DFT results

We ran r2SCAN on interstitial N in Pd2Te (Pnma) and found that its interstitial nitrogen binding energy is -2.66 eV, its volume change on inserting one N atom is 12.5 Å3 and its change in the cell's net magnetic moment due to a single nitrogen interstitial is 0.00 Bohr magnetons.